Calculated properties

We ran PBEsol on Au2In (I4/mmm) and found that its entropy at 298.15 K is 151.38 J/(mol K). When V2Ni9Ga (P4/mmm) is calculated with r2SCAN, the energy above hull is 23 meV/atom, the cohesive energy is 4.74 eV/atom, the states at Fermi level is 0.65 per eV per atom, the unenhanced Sommerfeld coefficient is 18.4 mJ/(mol K²) and the density is 8.86 g/cm³. We ran r2SCAN on Zr₄NiP (P4/mcc, No. 124) and found that its energy above hull is 84 meV/atom, its cohesive energy is 5.83 eV/atom, its states at Fermi level is 0.84 per eV per atom, its unenhanced Sommerfeld coefficient is 11.94 mJ/(mol K²) and its density is 6.78 g/cm³. When Ag₅In₂ (C2/c, No. 15) is calculated with r2SCAN, the energy above hull is 36 meV/atom, the cohesive energy is 2.75 eV/atom, the states at Fermi level is 0.31 per eV per atom, the unenhanced Sommerfeld coefficient is 5.11 mJ/(mol K²) and the density is 9.69 g/cm³. We ran r2SCAN on MgNbFe4 (F-43m) and found that its energy above hull is 41 meV/atom, its cohesive energy is 4.44 eV/atom, its states at Fermi level is 0.33 per eV per atom, its unenhanced Sommerfeld coefficient is 4.62 mJ/(mol K²) and its density is 6.98 g/cm³. We ran PBEsol+DMFT on LaRhNiP₂ (P4/nmm, No. 129) and found that its electronic heat capacity coefficient γ is 4.240 mJ/(mol K²). When Ti₂Ta₇Al₆ (Cmmm, No. 65) is calculated with a learned potential, quasi-harmonic to first order, at constant pressure, without any electrons' part, on a structure that the potential relaxed and DFT didn't, the heat capacity at constant pressure at 300 K by a learned potential is 348 J/(mol K). We ran PBEsol+DMFT on Co₂Ni₉As (P4/mmm, No. 123) (biaxially strained by -2.4% in the (001) plane, cell otherwise fixed) and found that its electronic heat capacity coefficient γ is 198.6 mJ/(mol K²). When ZrAsF (P4/nmm, No. 129) is calculated with PET-MAD, harmonic, on a structure that the potential relaxed and DFT didn't, the ratio of the lowest phonon gap's upper edge to its lower (1 if there is no gap) by a learned potential is 1, the zero-point energy by a learned potential is 37.7 meV per atom and the vibrational entropy at 298 K by a learned potential is 84.6 J/(mol K). We ran PBEsol+DMFT on CuTi₂SbP₂ (Pmm2, No. 25) and found that its electronic heat capacity coefficient γ is 13.392 mJ/(mol K²). We ran r2SCAN+rVV10 on Cd4TeSe3 (Pmm2) and found that its isochoric heat capacity (50 K) is 92.8 J/(mol K), its isochoric heat capacity (100 K) is 152.8 J/(mol K), its isochoric heat capacity (200 K) is 185.6 J/(mol K), its isochoric heat capacity (298 K) is 192.8 J/(mol K), its isochoric heat capacity (600 K) is 197.6 J/(mol K) and its isochoric heat capacity (1000 K) is 199.2 J/(mol K). When GaMoO₃ (C2/c, No. 15) is calculated with r2SCAN+U, the isochoric heat capacity (50 K) is 13.0 J/(mol K), the isochoric heat capacity (100 K) is 37.5 J/(mol K), the isochoric heat capacity (200 K) is 73.5 J/(mol K), the isochoric heat capacity (298 K) is 93.5 J/(mol K), the isochoric heat capacity (600 K) is 114.5 J/(mol K) and the isochoric heat capacity (1000 K) is 121.0 J/(mol K).